Simulation summary

[r2SCAN with HSE06 band edges] Sr(OH)2 (Pnma), H(i): (-1/+1) thermodynamic transition level above the valence band edge = 3.99 eV, (-1/+1) thermodynamic transition level below the conduction band edge = 1.93 eV
[r2SCAN with HSE06 band edges] CsBF4 (Pnma), Sr(Cs) (remark: further charges may be stable): (0/+1) thermodynamic transition level above the valence band edge = 8.56 eV, (0/+1) thermodynamic transition level below the conduction band edge = 1.48 eV